With HSE06 hybrid DFT, we obtain for Fe₆PdPt₃Ni₄ (space group P1) (remark: doubtful: it includes the strain energy of another functional's geometry) a mixing energy relative to Fe₃Pt₂Ni₂ and Fe₃Pd₂Ni₂ in the C2/m structure of -8.44 meV per atom.